First-principles data

orthorhombic Ca$_{2}$PdCuAl$_{4}$ [Amm2, no. 38] by r²SCAN+SOC → unit-cell volume (16 atoms) 313.1 Å³
trigonal MnCr$_{2}$O$_{8}$ [P-3, no. 147] by r²SCAN+rVV10 → unit cell volume 141.5 Å³, number of atoms in the cell 11
Th2C [R-3m] by r²SCAN → unit cell volume (hexagonal axes) 224.4 Å³, number of atoms in the cell 9
monoclinic NiPtGe$_{2}$ [P2$_{1}$/m, no. 11] by r²SCAN → unit-cell volume (8 atoms) 119.2 Å³
triclinic AgBi$_{2}$TaTe$_{2}$O$_{10}$ [P-1, no. 2] by HSE06 → unit cell volume (16 atoms) 270.2 Å³, volume per atom 16.89 Å³
tellurobismuthite (Bi$_{2}$Te$_{3}$) by HSEsol → cell volume V (hexagonal axes) 507.8 Å³, number of atoms in the cell 15, volume per atom 33.85 Å³
rhombohedral CoNi$_{4}$H [R-3m, no. 166] by r²SCAN → cell volume (hexagonal axes, Z = 3) 164.2 Å³, volume per atom 9.120 Å³
rhombohedral Ti$_{3}$Si$_{4}$C$_{7}$ [R3m, no. 160] by PBEsol → unit cell volume (hexagonal axes) 478.5 Å³, number of formula units Z 3, volume per atom 11.39 Å³
hexagonal Cs$_{3}$AgZn$_{2}$As$_{3}$ [P-62m, no. 189] by r²SCAN+rVV10 → conventional cell volume 275.8 Å³, number of formula units Z 1
rhombohedral CdHg$_{2}$Zn$_{2}$Se$_{5}$ [R3m, no. 160] by HSE06 → unit cell volume (hexagonal axes) 804.0 Å³, number of formula units Z 3
monoclinic Ti$_{7}$FeCo$_{5}$ [Cm, no. 8] by r²SCAN (remark: doubtful) → conventional cell volume (Z = 2) 350.9 Å³
diamond (C) by r²SCAN, at 300 K with vibrations → unit cell volume 45.68 Å³, number of atoms in the cell 8
orthorhombic Sc$_{2}$CuSe [Pnma, no. 62] by r²SCAN → cell volume (Z = 4) 307.7 Å³
Sn5Ge3 [P1] by r²SCAN → unit cell volume 221.7 Å³, number of atoms in the cell 8
tetragonal UNi$_{4}$P$_{2}$ [P4$_{2}$/mnm, no. 136] by r²SCAN → cell volume 179.9 Å³, number of formula units Z 2
orthorhombic FeTaSe$_{4}$ [Cmmm, no. 65] by PET-OMat-S (machine-learned potential) (remark: not the ground state) → volume of the conventional unit cell 255.7 Å³, number of formula units Z 2
orthorhombic Sr$_{2}$ZrSnO$_{6}$ [Amm2, no. 38] by PBE → volume of the conventional unit cell 284.8 Å³, number of atoms in the cell 20
tetragonal TiNbO$_{4}$ [I-4m2, no. 119] by CHGNet 0.3.0 (machine-learned potential) → unit cell volume 151.6 Å³, number of formula units Z 2
tetragonal YCo$_{2}$Si$_{2}$ [I4/mmm, no. 139] by MACE-MPA-0 (machine-learned potential) → unit cell volume (Z = 2) 147.5 Å³
tetragonal SrHfPdAs₂ [I-4m2] by HISS → unit cell volume 229.6 Å³, number of formula units Z 2
Mg2Hg2ZnS5 [R3m] by HISS+SOC → volume of the conventional unit cell (hexagonal axes) 689.0 Å³, number of formula units Z 3, volume per atom 22.97 Å³
cubic Hg$_{4}$Se$_{3}$S [P-43m, no. 215] by LDA → cell volume 213.4 Å³, number of formula units Z 1, volume per atom 26.68 Å³
tetragonal W$_{4}$Rh$_{5}$Zn [P4/mmm, no. 123] by SevenNet-l3i5 (machine-learned potential) → volume of the conventional unit cell (10 atoms) 149.9 Å³, volume per atom 14.99 Å³
tetragonal TiW [P4/nmm, no. 129] by r²SCAN → volume of the unit cell 65.29 Å³, number of formula units Z 2